Simulation summary

Calculations on Y2Cr2CoAl (No. 12) with PBEsol yield a unit cell volume (12 atoms) of 196.8 Å³. With HSE12s, we obtain for LaPtGa3 (No. 107) a unit-cell volume of 201.5 Å³, a number of formula units Z of 2 and a volume per atom of 20.15 Å³.